{"formula": "ScTa2Fe3", "sg": "P4/mmm", "xc": "LDA", "remark": "other calculations of this phase find no net moment", "magnetic moment [μB/formula unit]": 0.97}
{"formula": "Y2TiAlO6", "sg": "Fm-3m", "xc": "LAK", "remark": "another spin order may be lower", "M_tot per f.u. [Bohr magnetons]": 0.84}
{"formula": "Tl3Cr2ZrSe6", "sg": "C2/m", "xc": "r²SCAN+rVV10", "net moment [μB/formula unit]": 7.00}
{"formula": "K2LiCoF6", "sg": "Immm", "xc": "r²SCAN+U", "magnetic moment [μB/formula unit]": 0.00}
{"formula": "Er2C2Se", "sg": "C2/c", "xc": "r2SCAN", "remark": "4f moments left out", "magnetic moment [μB/formula unit]": 0.00}
{"formula": "LaBr2 (lanthanum(II) bromide)", "sg": "I4/mmm", "xc": "rev-vdW-DF2", "magnetic moment [μB/formula unit]": 0.00}
{"formula": "V3Mo2Ge3", "sg": "P63/mcm", "xc": "PBEsol", "total magnetic moment [μB/formula unit]": 0.00}
{"formula": "Rb2K4O3", "sg": "P-3m1", "xc": "r2SCAN", "net moment per formula unit [μB]": 0.00}
{"formula": "CeB3C3", "sg": "R3m", "xc": "PBE", "magnetic moment per formula unit [μB]": 0.27}
{"formula": "MnCoB3", "sg": "Cmcm", "xc": "r2SCAN", "net magnetic moment [μB per formula unit]": 0.00}
{"formula": "Nb2ReRu", "sg": "Fm-3m", "xc": "r2SCAN", "M_tot per f.u. [Bohr magnetons]": 0.00}
{"formula": "YGe3", "sg": "Cmcm", "xc": "r2SCAN", "M_tot per f.u. [Bohr magnetons]": 0.00}
{"formula": "ZnTh2TiP2N8", "sg": "C2", "xc": "r2SCAN", "net magnetic moment [μB per formula unit]": 0.00}
{"formula": "V2Ru3Si", "sg": "Cmmm", "xc": "r2SCAN", "total spin moment per formula unit [μB]": 1.65}
{"formula": "PtNi8", "sg": "I4/mmm", "xc": "GAM", "total magnetic moment [μB per formula unit]": 5.85}
{"formula": "InGa2Al3As6", "sg": "P31m", "xc": "r2SCAN", "magnetic moment [μB/formula unit]": 0.00}
{"formula": "KLuFeCl6", "sg": "P312", "xc": "HSE06", "remark": "another spin order may be lower", "net magnetic moment [μB/formula unit]": 4.00}
{"formula": "BiHg3TeS3Br", "sg": "P63mc", "xc": "r²SCAN+rVV10", "total spin moment [μB/formula unit]": 0.00}
{"formula": "HfTiP", "sg": "Pnma", "xc": "r2SCAN", "magnetic moment [μB per formula unit]": 0.20}
{"formula": "LiB3O5", "sg": "C2", "xc": "r2SCAN", "total spin moment per formula unit [μB]": 0.00}
{"formula": "Ni6FeIr", "sg": "P-3m1", "xc": "PBEsol", "remark": "another spin order may be lower", "magnetic moment [μB/formula unit]": 7.00}
{"formula": "LuCo4As2", "sg": "P42/mnm", "xc": "r2SCAN", "total spin moment per formula unit [μB]": 5.82}
{"formula": "FeGa2", "sg": "Pmmm", "xc": "HISS", "net magnetic moment [μB per formula unit]": 0.00}
{"formula": "PdAlO4", "sg": "Cmmm", "xc": "r2SCAN", "magnetic moment [μB per formula unit]": 0.88}